Calculations on W2Mo intermetallic (Cmmm) with vdW-DF-cx yield an electronic density of states near the Fermi level (within about 0.2 eV) of 0.509 states/eV per atom.
Calculations on the tantalum manganese iron antimonide Ta5MnFe6Sb6 (P-4m2) with r2SCAN meta-GGA yield a ρ_calc of 10.82 g/cc, an E_coh per atom of 4.93 eV atom⁻¹ and a N(EF) of 0.121 per eV per atom.